First-principles data

Crystal & Symmetry & Functional & Result \\
\hline
YPdAl$_{2}$ & #63 & DFT (r2SCAN) & bare intraband plasma frequency ħω_p 3.84 eV; minimum unscreened ħω_p over polarizations 3.04 eV; energy of the lowest plasmon mode 15.00 eV; plasmonic quality factor −ε$_{1}$/ε$_{2}$ at 633 nm 0.22; percentage of solar radiation absorbed by an opaque slab 43 %; light transmittance τ$_{v}$ of a 10 nm layer 25 % \\
Li$_{8}$Pr$_{7}$Ge$_{10}$ & #65 & DFT (r2SCAN) & bare intraband plasma frequency ħω_p 1.93 eV; minimum unscreened ħω_p over polarizations 1.15 eV; energy of the lowest plasmon mode 14.18 eV; percentage of solar radiation absorbed by an opaque slab 53 %; light transmittance τ$_{v}$ of a 10 nm layer 26 %; width of the hyperbolic frequency range 0.00 eV \\
FeAl & #74 & DFT (r2SCAN) & bare intraband plasma frequency ħω_p 2.67 eV; energy of the lowest plasmon mode 18.62 eV; percentage of solar radiation absorbed by an opaque slab 47 %; light transmittance τ$_{v}$ of a 10 nm layer 28 %; average interband contribution to Im(ε) in the 800–2500 nm range 38 \\
Ca$_{2}$Pt$_{7}$GaAs$_{3}$ & #119 & DFT (r2SCAN) & bare intraband plasma frequency ħω_p 2.20 eV; minimum unscreened ħω_p over polarizations 1.16 eV; energy of the lowest plasmon mode 14.51 eV; plasmonic quality factor −ε$_{1}$/ε$_{2}$ at 633 nm 0.09; percentage of solar radiation absorbed by an opaque slab 44 %; light transmittance τ$_{v}$ of a 10 nm layer 23 % \\
CaSc$_{2}$Ni$_{2}$ & #127 & DFT (r2SCAN) & bare intraband plasma frequency ħω_p 3.31 eV; minimum unscreened ħω_p over polarizations 3.25 eV; energy of the lowest plasmon mode 12.25 eV; plasmonic quality factor −ε$_{1}$/ε$_{2}$ at 633 nm 0.02; percentage of solar radiation absorbed by an opaque slab 44 %; light transmittance τ$_{v}$ of a 10 nm layer 30 % \\
NbIrSi & P21/m & DFT (r2SCAN) & bare intraband plasma frequency ħω_p 1.95 eV; minimum unscreened ħω_p over polarizations 1.37 eV; energy of the lowest plasmon mode 22.84 eV; percentage of solar radiation absorbed by an opaque slab 45 %; light transmittance τ$_{v}$ of a 10 nm layer 16 %; width of the hyperbolic frequency range 0.00 eV \\
ZrAg$_{3}$In & #63 & DFT (r2SCAN) & bare intraband plasma frequency ħω_p 3.83 eV; minimum unscreened ħω_p over polarizations 2.86 eV; energy of the lowest plasmon mode 11.31 eV; percentage of solar radiation absorbed by an opaque slab 46 %; light transmittance τ$_{v}$ of a 10 nm layer 26 %; width of the hyperbolic frequency range 0.00 eV \\
rock-salt HgSe & Fm-3m & DFT (r2SCAN) & bare intraband plasma frequency ħω_p 5.17 eV; energy of the lowest plasmon mode 10.19 eV; percentage of solar radiation absorbed by an opaque slab 51 %; light transmittance τ$_{v}$ of a 10 nm layer 27 %; average interband contribution to Im(ε) in the 800–2500 nm range 1.4 \\